Calculated properties

Crystal  Space group  Theory  Remark  Result
Y2ZnSi3  Fddd  r²SCAN  -  magnetic moment per formula unit 0.00 μB
FeTaO4  Cmm2  r²SCAN  not the ground state  total spin moment 5.00 μB/formula unit